Computed values

Formula & Space group & Theory & ab-plane effective electron mass [m_0] & Effective electron mass in the c direction [m_0] \\
\hline
Rb2NaAmI6 & R-3m & r2SCAN+rVV10 & 3.5 & 1.6 \\